DFT results

compound  space group  case  theory  paramagnetic DFT+DMFT gap [eV]  largest long-lived local moment along one axis in paramagnetic DMFT [Bohr magnetons]  maximum DMFT instantaneous local moment √⟨m_z²⟩ [Bohr magnetons]
Zn2CrO4  Fd-3m  double counting: following, kelvin: 600  PBEsol+DMFT at 600 K, paramagnetic  1.1  1.90  2.24